Computed values

1. FePdNi [P-6m2]: DFT-LDA (remark: another spin order may be lower) total magnetic moment per formula unit 3.82 μB
2. calcium plutonium oxide Ca6PuO8 [No. 225]: DFT (r2SCAN) total magnetic moment per formula unit 4.00 μB
3. LaH2F [No. 225]: DFT (r2SCAN) total magnetic moment per formula unit 0.00 μB
4. yttrium gallium nitride YGa3N4 [No. 8]: DFT (r2SCAN) total magnetic moment per formula unit 0.00 μB